Simulation summary

Q: What does r²SCAN+D3(BJ) give for Hg3As2I2 (C2/m) (at 2 GPa)?
A: The lowest optical phonon at the zone centre (negative if imaginary) is 28.30 cm⁻¹.

Task: estimate the r²SCAN result for Y4Ni3Al16 (P4/mmm).
Answer: unscreened plasma energy of free electrons 3.20 eV, least unscreened plasma energy over polarisations 2.06 eV, lowest plasmon 15.46 eV, sunlight absorbed by an opaque piece 42 %, daylight through a 10 nm film 16 % and width of hyperbolic range 0.00 eV

Task: estimate the rSCAN result for Ta2Ir5Mn (Amm2).
Answer: magnetic moment 0.4 μB/atom

Task: estimate the r²SCAN+rVV10 result for CsKTl2Cl4 (P2/m).
Answer: calculated band gap 3.5 eV

Task: estimate the r²SCAN with the coupling to phonons result for Y3Cu2 (P4/mbm) (spin-orbit: if heavy).
Answer: Sommerfeld coefficient γ in r2SCAN, with any correction for spin-orbit coupling 17.13 mJ/(mol K²)

Task: estimate the HSE06 with spin–orbit coupling result for Y2GeNbN5 (Cmc21).
Answer: undoped conductivity over relaxation time (600 K) 0.00010 ×10¹⁸ per Ω m s and undoped conductivity over relaxation time (900 K) 0.0068 ×10¹⁸ per Ω m s

Task: estimate the r²SCAN result for barium fluorapatite (Ba5(PO4)3F).
Answer: mean Bader basin volume (Ba) 24.3 Å³, mean Bader basin volume (P) 2.8 Å³, mean Bader basin volume (O) 16.6 Å³ and mean Bader basin volume (F) 19.0 Å³

Q: What does r²SCAN give for Ho5Tc2O12 (C2/m)?
A: The hole mass (at 2° from a) is 2.1 m_e, the hole mass (along b) is 8.6 m_e and the hole mass (at 2° from the normal to the ab plane) is 10 m_e.

Q: What does r²SCAN with spin–orbit coupling give for NiRh2Pd (P4/mmm)?
A: The orbital moments (spins along c, Ni) is 0.075 μB and the orbital moments (spins along a, Ni) is 0.058 μB.

Q: What does r²SCAN give for ZnSi2P3 (Imm2)?
A: The interband ε2 (3 eV) is 3.9 and the interband ε2 (5 eV) is 15.

Task: estimate the r²SCAN with spin–orbit coupling result for positive charge carriers (holes) in Na2CaP4O12 (P4/nbm).
Answer: Seebeck coefficient at 600 K (doping 1e+18 per cm³) 671 μV/K, Seebeck coefficient at 600 K (doping 1e+19 per cm³) 473 μV/K, Seebeck coefficient at 600 K (doping 1e+20 per cm³) 279 μV/K and Seebeck coefficient at 600 K (doping 1e+21 per cm³) 110 μV/K

Task: estimate the r²SCAN result for Mo3Ni (Cmmm).
Answer: colour CIELAB (L*) 83, colour CIELAB (a*) 0.00, colour CIELAB (b*) 2 and colour CIELAB (C*) 2

Task: estimate the r²SCAN+rVV10 result for SrMg5Sb4 (P-3m1).
Answer: electrons per atom (filled shells, Sb 5s) 1.8, band centre from the valence band top (filled shells, Sb 5s) -9.10 eV, electrons per atom (filled shells, Sb 5p) 5.0 and band centre from the valence band top (filled shells, Sb 5p) -2.15 eV

Task: estimate the r²SCAN result for NaPdF4 (P21/c).
Answer: Neel temperature 54 K, mean field temperature 138 K, Curie Weiss temperature -147 K, magnon bandwidth 74 meV and fastest magnon speed 31 km/s

Task: estimate the r²SCAN result for MnAu14Zn (Amm2).
Answer: electrons per atom (filled shells, Mn 3d) 5.4, band centre from the Fermi level (filled shells, Mn 3d) -3.71 eV, electrons per atom (filled shells, Au 5d) 9.8, band centre from the Fermi level (filled shells, Au 5d) -4.43 eV, electrons per atom (filled shells, Zn 3d) 10 and band centre from the Fermi level (filled shells, Zn 3d) -7.74 eV

Q: What does HSE give for Ti4Fe8GeSi3 (R-3m)?
A: The calculated band gap is 1.9 eV.

Q: What does r²SCAN give for CaIrIn2Ga2 (Pmma)?
A: The interband ε2 (3 eV) is 17 and the interband ε2 (5 eV) is 7.8.

Q: What does r²SCAN give for Nd2MgNi2 (P4/mbm)?
A: The spin polarisation of the current, negative for the minority spin is 0.00 %, the lowest plasma frequency of any direction is 3.04 eV, the highest plasma frequency of any direction is 3.56 eV, the resistivity times mean free path is 18.3 10⁻¹⁶ Ω m², the resistivity times mean free path, along the best axis is 14.3 10⁻¹⁶ Ω m² and the resistivity times mean free path, along the worst axis is 21.2 10⁻¹⁶ Ω m².

Task: estimate the r²SCAN result for the (0001) surface of Sb2Se3 (P-31m).
Answer: surface energy 0.0 J/m2

Q: What does r²SCAN give for LaPtCu2 (R3m)?
A: The mean Bader charge (La) is 1.57 e, the mean Bader charge (Pt) is -1.23 e and the mean Bader charge (Cu) is -0.17 e.

Q: What does r²SCAN+rVV10 give for BiAs (bismuth arsenide) (R3m)?
A: The shear modulus is 26 GPa and the Young's modulus is 66 GPa.

Task: estimate the HSE result for cubic perovskite YAlO3 (Pm-3m).
Answer: calculated least direct gap 5.08 eV, density 5.48 g/cm³ and energy above competing phases 139 meV/atom
In the lab, YAlO3 (orthorhombic perovskite, Pnma) shows a density of 5.35 g/cm³.

Task: estimate the r²SCAN result for SrCa2Au4 (Immm).
Answer: plasma frequency 4.10 eV, rms Fermi velocity 6.40 ×10⁵ m/s, resistivity times mean free path 20.6 ×10⁻¹⁶ Ω m², lowest plasma frequency 3.74 eV, highest plasma frequency 4.62 eV and resistivity times mean free path along best axis 16.6 ×10⁻¹⁶ Ω m²

Task: estimate the Eliashberg theory (on r²SCAN's linear response, with PBEsol's spin-orbit correction) result for Y3SnSe2 (C2/c).
Answer: Sommerfeld coefficient γ in r2SCAN, with any correction for spin-orbit coupling 5.03 mJ/(mol K²), superconducting temperature by anisotropic Eliashberg theory in r2SCAN, with any correction for spin-orbit coupling 0.0 K, electron-phonon coupling λ 0.26, superconducting temperature by isotropic Eliashberg theory 0.0 K, product of λ and the phonons' mean square energy in r2SCAN, with any correction for spin-orbit coupling 74 meV² and logarithmic mean energy of the phonons that couple in r2SCAN, with any correction for spin-orbit coupling 15.5 meV